With r²SCAN+rVV10, we obtain for Rb$_3$Na$_2$TlBi$_2$ [P3m1] a unit cell volume of 318.6 Å³ and a number of atoms in the cell of 8.

With RPBE, we obtain for Ga$_5$AlNSb$_5$ [Cm] a unit cell volume (Z = 2) of 668.8 Å³.

With SevenNet-0 (machine-learned potential), we obtain for CoV$_2$Si$_2$ [P4/mbm] a unit cell volume (10 atoms) of 125.7 Å³.

With PET-OMAD-S (machine-learned potential), we obtain for TaAl5 [Amm2] a unit cell volume of 193.8 Å³ and a number of atoms in the cell of 12.